Q: What does RPBE give for Ga2NSb (P3m1)?
A: The conventional cell volume (4 atoms) is 82.53 Å³.

Q: What does r²SCAN give for WTi2Ge2 (P4/mbm)?
A: The conventional cell volume is 154.7 Å³ and the number of formula units Z is 2.

Q: What does GGA-PBEsol give for Ba2SbNbO6 (Amm2)?
A: The conventional cell volume (20 atoms) is 296.6 Å³.

Task: estimate the r2SCAN+rVV10 result for BaLuInSe4 (Pnma).
Answer: conventional cell volume 759.1 Å³ and number of formula units Z 4

Q: What does GGA-PBE give for Zn4S2SeTe (P3m1)?
A: The conventional cell volume is 186.1 Å³, the number of formula units Z is 1 and the volume per atom is 23.26 Å³.

Task: estimate the SevenNet-l3i5 (machine-learned potential) result for BiSn3Au3 (R-3) (remark: doubtful: it relaxed to a cell whose proportions differ from the given one's by over 8%).
Answer: conventional cell volume (hexagonal axes, Z = 6) 1155 Å³

Q: What does OFR2 give for Ti3SbO2 (P-3m1)?
A: The conventional cell volume (6 atoms) is 76.27 Å³.

Task: estimate the HSE result for HfSi2C3 (Imm2).
Answer: conventional cell volume 144.0 Å³ and number of formula units Z 2

Task: estimate the GGA-PBEsol result for Cu4TaMg (F-43m).
Answer: conventional cell volume (Z = 4) 322.1 Å³ and volume per atom 13.42 Å³

Task: estimate the r²SCAN result for Bi2CaO6 (P-31m).
Answer: conventional cell volume (Z = 1) 132.6 Å³ and volume per atom 14.73 Å³

Task: estimate the PET-OMat-S (machine-learned potential) result for Mo3Ta (Fm-3m).
Answer: conventional cell volume (Z = 4) 260.8 Å³

Q: What does PBE+U give for MnBa2O3F (P4/nmm)?
A: The conventional cell volume is 227.1 Å³ and the number of atoms in the cell is 14.

Q: What does PET-OMAD-S (machine-learned potential) give for ordered Ge0.5SiSn0.5C (Cm)?
A: The conventional cell volume (12 atoms) is 180.0 Å³ and the volume per atom is 15.00 Å³.

Task: estimate the r²SCAN result for VMo2Cr6 (C2/m).
Answer: conventional cell volume (18 atoms) 244.3 Å³ and volume per atom 13.57 Å³

Task: estimate the r2SCAN+rVV10 result for CsBCl4 (P42/nmc).
Answer: conventional cell volume (12 atoms) 351.7 Å³

Q: What does GGA-PBEsol give for V6BC3 (C2/m)?
A: The conventional cell volume (20 atoms) is 194.3 Å³ and the volume per atom is 9.714 Å³.

Task: estimate the HSE result for Sn2CdAg2Au4 (Cm).
Answer: conventional cell volume (18 atoms) 358.0 Å³

Task: estimate the PET-MAD-S 1.6 (machine-learned potential) result for BaScGeF (P4/nmm).
Answer: conventional cell volume (8 atoms) 205.0 Å³

Q: What does GGA-PBEsol give for In2Rh (Fm-3m)?
A: The conventional cell volume (12 atoms) is 248.9 Å³.

Q: What does HSE give for ZnPt7S8O32 (P-1)?
A: The conventional cell volume is 723.4 Å³ and the number of formula units Z is 1.

Q: What does PET-OMAD-S (machine-learned potential) give for Hf2WSi2C5 (R3m)?
A: The conventional cell volume (hexagonal axes, Z = 3) is 388.5 Å³.

Q: What does r2SCAN+rVV10 give for Ir2MgBa3 (Cmcm)?
A: The conventional cell volume is 795.1 Å³ and the number of atoms in the cell is 24.

Task: estimate the r2SCAN+U result for MgMnTi2O6 (R3).
Answer: conventional cell volume (hexagonal axes) 317.1 Å³ and number of formula units Z 3

Task: estimate the MEAM (force field) result for Al5Mg (C2/m).
Answer: conventional cell volume 211.0 Å³ and number of formula units Z 2

Task: estimate the r2SCAN+rVV10 result for SnIn2ZnN4 (I-4).
Answer: conventional cell volume 230.2 Å³ and number of atoms in the cell 16

Q: What does SevenNet-0 (machine-learned potential) give for SnGeO4 (Cmmm)?
A: The conventional cell volume is 133.8 Å³, the number of formula units Z is 2 and the volume per atom is 11.15 Å³.

Q: What does r²SCAN give for Nb4Fe6AlSi (P-3m1)?
A: The conventional cell volume (12 atoms) is 163.6 Å³ and the volume per atom is 13.63 Å³.

Task: estimate the revPBE result for Ge3Sn3C2 (R3m).
Answer: conventional cell volume (hexagonal axes) 514.3 Å³, number of formula units Z 3 and volume per atom 21.43 Å³

Task: estimate the r2SCAN+SOC result for Hf4RhCu (P4/mmm).
Answer: conventional cell volume (Z = 1) 111.6 Å³

Task: estimate the r²SCAN result for Cu2Au4Zn3 (C2/m).
Answer: conventional cell volume (Z = 2) 269.3 Å³ and volume per atom 14.96 Å³

Task: estimate the r²SCAN result for BiAgSF2 (Cmcm).
Answer: conventional cell volume (Z = 4) 394.2 Å³ and volume per atom 19.71 Å³

Q: What does PW91 give for zinc-blende CdTe (F-43m)?
A: The conventional cell volume (Z = 4) is 285.7 Å³ and the volume per atom is 35.71 Å³.